Simulation summary

r2SCAN meta-GGA gives MgPd3Ag [C2/c, #15] a distance to the convex hull of 28 meV per atom, an atomisation energy per atom of 3.74 eV per atom, a DOS at E_F of 0.32 per eV per atom, a bare linear specific-heat coefficient γ_b of 3.80 mJ/(mol K²) and a ρ of 9.59 g cm⁻³.

PBEsol+DMFT gives TaVPd2Si4 [P4/mmm, #123] a Sommerfeld coefficient γ of 11.496 mJ/(mol K²).

PBEsol+DMFT predicts that FeGa [Pm-3m, #221] (on the lattice of FeAl) has a Sommerfeld coefficient γ of 13.636 mJ/(mol K²).

r2SCAN meta-GGA predicts that RhAgZn2 [P4/mmm, #123] has a distance to the convex hull of 36 meV per atom, an atomisation energy per atom of 3.10 eV per atom, a DOS at E_F of 0.25 per eV per atom, a bare linear specific-heat coefficient γ_b of 2.40 mJ/(mol K²) and a ρ of 9.85 g cm⁻³.

harmonic phonons (r2SCAN+U, with PBEsol+U's Born charges) predicts that CuBe4O5 [Imma, #74] has a ratio of upper to lower edge of the lowest phonon band gap (r2SCAN+U, 1 if no gap) of 1, an E_ZPE (r²SCAN+U) of 105.3 meV per atom, a vibrational entropy at 298 K (r2SCAN+U) of 92 J/(mol K) and a harmonic isochoric heat capacity at 298 K from r2SCAN with a Hubbard U correction of 140 J/(mol K).

r2SCAN+rVV10 predicts that non-crystalline 55Ta2O5·45TiO2 (remark: a learned potential made the glass) has a phonon contribution to the entropy at 300 K of 2.36 k_B per atom and a zero-point energy of 72.5 meV per atom.

r2SCAN meta-GGA predicts that Ti4WIr5 [P4/mmm, #123] has a distance to the convex hull of 71 meV per atom, an atomisation energy per atom of 7.00 eV per atom, a DOS at E_F of 0.80 per eV per atom, a bare linear specific-heat coefficient γ_b of 19.0 mJ/(mol K²), a ρ of 14.94 g cm⁻³ and a SOC-corrected formation energy of -0.765 eV per atom.

r2SCAN+rVV10 predicts that Mn2Ga2Se5 [P-3m1, #164] has a heat capacity at 50 K and constant volume of 81.0 J/(mol K), a heat capacity at 100 K and constant volume of 154.8 J/(mol K), a heat capacity at 200 K and constant volume of 201.6 J/(mol K), a heat capacity at 298 K and constant volume of 213.3 J/(mol K), a heat capacity at 600 K and constant volume of 221.4 J/(mol K) and a heat capacity at 1000 K and constant volume of 223.2 J/(mol K).

r2SCAN+rVV10 gives amorphous Sb40S36Te24 (remark: a learned potential made the glass) a phonon contribution to the entropy at 300 K of 5.14 k_B per atom and a zero-point energy of 25.5 meV per atom.

PBEsol+DMFT gives Cr16CoNi [C2/m, #12] a Sommerfeld coefficient γ of 93.76 mJ/(mol K²).

r2SCAN meta-GGA predicts that Li6Ir2Ge [R-3m, #166] has a distance to the convex hull of 67 meV per atom, an atomisation energy per atom of 3.36 eV per atom, a DOS at E_F of 0.37 per eV per atom, a bare linear specific-heat coefficient γ_b of 7.83 mJ/(mol K²), a ρ of 6.89 g cm⁻³ and a SOC-corrected formation energy of -0.285 eV per atom.

r2SCAN meta-GGA predicts that TiNi6Sn [P4/mmm] has a distance to the convex hull of 4 meV per atom, an atomisation energy per atom of 4.78 eV per atom, a DOS at E_F of 0.29 per eV per atom, a bare linear specific-heat coefficient γ_b of 5.52 mJ/(mol K²), a ρ of 9.00 g cm⁻³ and a SOC-corrected formation energy of -0.296 eV per atom.